Calculated properties

We ran DFT-PBE on EuRu2Ge2 [#139] and found that its magnetic moment is 6.84 μB/formula unit.

When Cs2KMoBrCl5 [#107] is calculated with DFT-HSE06 (remark: another spin order may be lower), the net moment is 3.0 μB/formula unit.

We ran DFT-r2SCAN on Ra3N2(CN2)2 [#12] and found that its net magnetic moment per f.u. is 0.00 Bohr magnetons.

When Zn2HfO4 [#91] is calculated with DFT-r2SCAN, the total spin moment is 0.00 μB per formula unit.

We ran r²SCAN+rVV10 on Ag2HgSnTe3S [#8] and found that its total magnetic moment is 0.00 μB per formula unit.

When Mg4VO5 [C2/m] is calculated with r²SCAN+U, the total spin moment is 0.00 μB per formula unit.

We ran HSE06+D3 on Zn5SeS4 [#82] and found that its net magnetic moment is 0.00 μB per formula unit.

We ran rVV10 on Os2Fe4GaSn [#38] (remark: another spin order may be lower) and found that its net moment per formula unit is 9.15 μB.

When VW3Se5Te3 [P3m1] is calculated with DFT-HSE06 (remark: another spin order may be lower), the total magnetic moment per formula unit is 1.69 μB.

We ran r²SCAN+U on Y2Mn2O5 [#8] and found that its total magnetic moment is 0.00 μB/formula unit.

We ran DFT-PBEsol on RhCo [P4/mmm] and found that its total magnetic moment is 1.55 μB per formula unit.

We ran DFT-PBEsol on Ti3RhMn2 [#123] and found that its magnetic moment is 0.31 μB/formula unit.

We ran DFT-r2SCAN on Li6SrIn [#166] and found that its net magnetic moment is 0.00 μB/formula unit.

We ran DFT-r2SCAN on CsCl-type ZrCo and found that its total spin moment per formula unit is 0.97 μB.

When Mn2NiAl3 [#123] is calculated with DFT (LDA) (remark: other calculations of this phase find no net moment), the total spin moment per formula unit is 4.40 μB.

When VMoSSeTe2 [#156] is calculated with SCAN (remark: another spin order may be lower), the net moment per formula unit is 0.92 μB.

We ran DFT-r2SCAN on CaCoC2 [Amm2] and found that its net moment per formula unit is 0.00 μB.

We ran HSE06+D3 on AgInTe2 chalcopyrite and found that its net magnetic moment is 0.00 μB per formula unit.

When La3PI3 [#214] is calculated with DFT-r2SCAN, the total magnetic moment is 0.00 μB/formula unit.

When TaW7H [Pmm2] is calculated with DFT-r2SCAN, the magnetic moment per formula unit is 0.00 μB.

When Ba2Pd [#164] is calculated with r²SCAN+rVV10, the net moment is 0.00 μB/formula unit.

We ran DFT-r2SCAN on Fe2Pd6Cu [#69] and found that its magnetic moment per formula unit is 8.66 μB.

We ran DFT-r2SCAN on Sr2LaIrO6 [#14] and found that its total spin moment is 2.0 μB per formula unit.

When TlCoO2 [#36] is calculated with DFT-r2SCAN, the magnetic moment per formula unit is 0.00 μB.

When Fe3CoB4 [#6] is calculated with BLYP (remark: other calculations of this phase find no net moment), the magnetic moment is 3.32 μB/formula unit.

When SnSiO3 [#14] is calculated with DFT-HSE06, the magnetic moment is 0.00 μB/formula unit.

When MnFe3 [#166] is calculated with AM05 (remark: another spin order may be lower), the magnetic moment per formula unit is 7.26 μB.

When MnCo2In [#225] is calculated with DFT-r2SCAN (remark: other calculations of this phase find no net moment), the magnetic moment is 5.89 μB per formula unit.

When YAgIn2 [#63] is calculated with DFT-r2SCAN, the total spin moment per formula unit is 0.00 μB.

When RbO3 [#14] is calculated with DFT-r2SCAN, the net magnetic moment per f.u. is 0.00 Bohr magnetons.

We ran DFT-PBE on LiHfPtIn [#216] and found that its magnetic moment per formula unit is 0.00 μB.

When TiCrS2 [#164] is calculated with DFT-PBEsol (remark: other calculations of this phase find no net moment), the net moment is 3.37 μB/formula unit.